We ran DFT-r2SCAN on TiGaAl (Cmcm) and found that its computed bandgap energy is 0.00 eV.
When dreyerite (BiVO4) is calculated with DFT-r2SCAN, the lowest zone-center optical phonon frequency (negative if imaginary) is 64.87 cm^-1.
When Np(PO4)F (C2/m) is calculated with DFT-HSE06, the computed direct gap Eg^dir is 3.73 eV.
When Ba2CaRuO6 (Fm-3m) is calculated with DFT-r2SCAN, the volume per atom is 14.5 Å^3/atom.
We ran HSE06+BSE on NaCaScF6 (P3) and found that its electron–hole binding energy of the lowest direct excitonic state is 2.333 eV, its energy of the first bright exciton is 6.921 eV and its refractive index n at 589 nm with electron-hole interaction is 1.631.
We ran r2SCAN + spin-orbit coupling on TbBi (Fm-3m) (remark: The undoped crystal's own electrons and holes change the coefficient by 10 μV/K or more up to 10²¹ per cm³ at 300 K, up to 10²¹ at 600 K and up to 10²¹ at 900 K, and the second set's often at heavier doping and lower temperature too. Those values, of which some even have their sign reversed, hang on the overlap, and on giving electrons and holes the same relaxation time. r2SCAN can close a real gap. In the DFT code and without spin-orbit coupling, HSE06 gives these bands no gap) and found that its relaxation-time-normalized electrical conductivity of the undoped crystal at 300 K is 130 ×10¹⁸ per Ω m s, its relaxation-time-normalized electrical conductivity of the undoped crystal at 600 K is 130 ×10¹⁸ per Ω m s and its relaxation-time-normalized electrical conductivity of the undoped crystal at 900 K is 140 ×10¹⁸ per Ω m s.
We ran r2SCAN+rVV10 shifted to the HSE06 gap on C10H12Cl2CuO6 (C2/c) and found that its zero-frequency electronic refractive index is 1.83, its electronic part of the relative permittivity (εel) is 3.35, its index of refraction n for 589 nm light is 1.98, its birefringence Δn at long wavelengths is 0.566, its birefringence at a wavelength of 589 nm is 0.739 and its direct absorption onset at α = 1 μm⁻¹ is 2.19 eV.
We ran r2SCAN+rVV10 on CsPaBr4 (C2/m) and found that its volume per atom is 37.5 Å^3/atom.
When LaNi2ZnAl4 (Immm) is calculated with DFT-r2SCAN, the absorption cross section per unit volume of a small sphere in water from 400 to 700 nm is 15 μm²/μm³ and the absorption cross section per unit volume of a small sphere in water from 700 to 1350 nm is 6.1 μm²/μm³.
We ran DFT-r2SCAN on Sc3NiIr2 (P4/mmm) and found that its spectral width of the hyperbolic regime is 0.00 eV and its mean interband ε″ (800–2500 nm) is 42.
We ran PBEsol+DMFT on FeNi5 (P2/m) and found that its largest lasting magnetic moment of any d shell in the paramagnetic regime is 2.524 μ_B and its max. instantaneous d moment is 2.749 μ_B.
We ran HSEsol on Mg8Be7SnTe16 (I-4) and found that its heat of formation is -0.66 eV per atom.
We ran DFT-r2SCAN on La3CuGeSe7 (P63) and found that its frequency of the highest optical mode at Γ in the computed cell is 297.7 cm^-1.
When NaLa2RuO6 (P21/c) is calculated with DFT-r2SCAN, the Na rms displacement from equilibrium along a, ⟨u_a²⟩^(1/2), at 298 K is 0.089 angstrom, the rms displacement u_rms of Na along [010] at T = 298 K is 0.088 angstrom, the rms displacement of Na along c at 298 K is 0.083 angstrom, the La rms displacement from equilibrium along a, ⟨u_a²⟩^(1/2), at 298 K is 0.082 angstrom, the rms displacement u_rms of La along [010] at T = 298 K is 0.076 angstrom and the rms displacement of La along c at 298 K is 0.080 angstrom.
We ran r2SCAN+D3(BJ)-ATM on Hf6TiN7 (I4/mmm) and found that its heat of formation is -1.94 eV per atom.
When CuAg8Ga2 (C2/m) is calculated with DFT-r2SCAN, the abs(CQ) for Ga is 9.33 MHz and the maximum gallium nuclear quadrupole resonance (NQR) frequency is 4.67 MHz.